Computed values

| Crystal | Symmetry | Case | Theory | Remark | Result |
|---|---|---|---|---|---|
| Gd3SbO3 | C2/m | - | r²SCAN | - | NN Gd–O separation 2.23 Å; NN Gd–Sb separation 3.20 Å |
| V2MnRh9 | P4/mmm, #123 | - | r²SCAN | - | plasma energy 4.59 eV; root-mean-square Fermi velocity 3.79 ×10⁵ m/s; ρλ 10.1 ×10⁻¹⁶ Ω m²; minimum unscreened plasma frequency 3.53 eV; ωp,max 5.04 eV; resistivity scaling figure of merit ρλ for the best axis 8.37 ×10⁻¹⁶ Ω m² |
| ScIr on a ZnO(0001) substrate | - | - | r2SCAN with HSE06 band edges | this method failed its lab check | Schottky barrier to the conduction band -1.14 eV; Schottky barrier to the valence band 3.64 eV |
| La3FeAg | C2/m, #12 | - | r²SCAN | metallic, and in good metals electrons carry most of the heat | K/μ 2.33; longitudinal elastic wave velocity (vl) 2.84 km/s; transverse speed of sound 1.48 km/s; vm 1.66 km/s; TD 160 K; lower limit of lattice thermal conductivity 0.34 W/m-K |
| MgHg3Te4 | Amm2, #38 | - | PBEsol | without LO-TO splitting | highest Γ-point phonon frequency 245 cm⁻¹ |
| Sc2Pt4GaAl | Amm2, #38 | - | r²SCAN | - | compression modulus 160 GPa |
| Sr2Mn2OSe2F2 | I4/mmm, #139 | at T = 300 K | r²SCAN | - | size of cubic forces relative to harmonic forces in per cent for classical thermal motion 20; percentage of the inverse lifetime of heat-carrying phonons due to four-phonon collisions 23; tunnelling contribution as a percentage of thermal conductivity 15 |
| Ca5Si2N6 | C2/m, #12 | - | r²SCAN | - | shear modulus 52 GPa; Young modulus 133 GPa |
| HoRu2P2 | I4/mmm, #139 | - | r²SCAN | - | NN Ru–P separation 2.34 Å; NN Ho–P separation 3.08 Å |
| Hf6RhBi2 | P-62m, #189 | - | r²SCAN | - | ε″ (interband, 3 eV) 14; ε″ (interband, 5 eV) 12 |
| CdAs2 | I4122, #98 | +1.6% (100) biaxial strain | HSE06 | - | theoretical Eg (direct) 1.435 eV; strain energy Es 2.126 meV/atom; average of the two in-plane principal stresses (tension taken as positive) 0.927 GPa |
| Sr3Pd20Si6 | Fm-3m, #225 | - | r²SCAN | - | Sr 4d PDOS at EF (states/eV/Sr atom) 0.27; Pd 4d PDOS at EF (states/eV/Pd atom) 0.22; Si 3p PDOS at EF (states/eV/Si atom) 0.44 |